With r²SCAN, we obtain for SrCa6Sn3N2 (space group Cmmm) an elastic shear modulus of 39.8 GPa, an elastic modulus of 94.3 GPa, a lateral contraction ratio ν of 0.18, a crystal density of 3.98 g/cc, a hydrostatic bulk modulus of 49.6 GPa and an A^U of 0.08.
With r²SCAN, we obtain for orthorhombic Hf2Fe2Zn (space group Immm, orthorhombic) an elastic shear modulus of 53.6 GPa, an elastic modulus of 142 GPa, a lateral contraction ratio ν of 0.32, a crystal density of 11.1 g/cc, a hydrostatic bulk modulus of 130 GPa and an A^U of 0.60.
Calculations on Ba6Ga2O (space group P21/c) with r²SCAN yield an elastic shear modulus of 10.3 GPa, an elastic modulus of 26.1 GPa, a lateral contraction ratio ν of 0.26, a crystal density of 4.68 g/cc, a hydrostatic bulk modulus of 18.1 GPa and an A^U of 0.32.
Calculations on monoclinic CrSbF10 (space group P2_1/c, monoclinic) with r²SCAN+U+rVV10 yield an elastic shear modulus of 12.2 GPa, an elastic modulus of 29.6 GPa, a lateral contraction ratio ν of 0.22, a crystal density of 3.91 g/cc, a hydrostatic bulk modulus of 17.1 GPa and an A^U of 0.51.
Calculations on C11H12AgBrN2 (space group P-1) with r²SCAN+rVV10 yield an elastic shear modulus of 6.3 GPa, an elastic modulus of 16.5 GPa, a lateral contraction ratio ν of 0.30, a crystal density of 2.20 g/cc, a hydrostatic bulk modulus of 13.1 GPa and an A^U of 1.5.
With r²SCAN, we obtain for tetragonal Co2Al3 (space group I4/mmm, tetragonal) an elastic shear modulus of 101 GPa and an elastic modulus of 251 GPa.
Calculations on triclinic C9H6O8Pb2 (space group P-1, triclinic) with r²SCAN+rVV10 yield an elastic shear modulus of 14.2 GPa, an elastic modulus of 36.8 GPa, a lateral contraction ratio ν of 0.30, a crystal density of 4.11 g/cc, a hydrostatic bulk modulus of 25.9 GPa and an A^U of 3.7.
Calculations on monoclinic TbMoO4Cl (space group C2/m, monoclinic) with r²SCAN+rVV10 yield an elastic shear modulus of 21 GPa and an elastic modulus of 58 GPa.
With r²SCAN, we obtain for orthorhombic SrAg2Al5 (space group Immm, orthorhombic) an elastic shear modulus of 45.8 GPa, an elastic modulus of 114 GPa, a lateral contraction ratio ν of 0.25, a crystal density of 4.59 g/cc, a hydrostatic bulk modulus of 76.0 GPa and an A^U of 0.06.
Calculations on tetragonal LaNiRhGe2 (space group P4/nmm, tetragonal) with r²SCAN yield an elastic shear modulus of 70.2 GPa, an elastic modulus of 179 GPa, a lateral contraction ratio ν of 0.27, a crystal density of 8.38 g/cc, a hydrostatic bulk modulus of 131 GPa and an A^U of 0.16.
With r²SCAN, we obtain for SrMg11Ni (space group C2/m) an elastic shear modulus of 18.6 GPa, an elastic modulus of 48.2 GPa, a lateral contraction ratio ν of 0.30, a crystal density of 2.29 g/cc, a hydrostatic bulk modulus of 39.6 GPa and an A^U of 1.1.
With r²SCAN+rVV10, we obtain for triclinic ZnHPO4·H2O (space group P-1, triclinic) an elastic shear modulus of 23.6 GPa, an elastic modulus of 62.1 GPa, a lateral contraction ratio ν of 0.32, a crystal density of 3.18 g/cc, a hydrostatic bulk modulus of 56.3 GPa and an A^U of 0.98.